DFT results

Task: estimate the EAM (force field) result for Ti₂Fe in I4/mmm (remark: doubtful: it relaxed to a cell whose proportions differ from the given one's by over 8%; without LO-TO splitting).
Answer: maximum zone-center phonon frequency (no LO-TO splitting) 297 cm-1

Q: What does HSE06 hybrid DFT give for the (011) surface of MgB2C2 in Pnnm (ending in C over B, from the bulk band edges)?
A: The surface ionization potential is 4.05 eV.

Q: What does r2SCAN meta-GGA give for V₃Ga (vanadium-gallium) in Cmcm?
A: The stiffness coefficient c44 is 67.2 GPa, the stiffness coefficient c55 is 102 GPa and the stiffness coefficient c66 is 86.3 GPa.

Q: What does r2SCAN meta-GGA give for the (110) surface of MnV2O5 in Cmcm?
A: The surface energy is 0.94 J m-2.